DFT results

crystal; space group; theory; result
RuCa4O6; R-3c; PBEsol+DMFT at 600 K; proportion of states on the magnetic ions at the poorer edge of the DMFT band gap, defined as 0 if the gap is absent or set by a broad band 70 %
Au2Fe; I4/mmm; PBEsol+DMFT at 600 K with a fixed double counting; "proportion of states on the magnetic ions at the poorer edge of the DMFT band gap, defined as 0 if the gap is absent or set by a broad band 0.00 %; site-averaged persistent magnetic moment μ_Fe in DMFT 2.71 μ_B"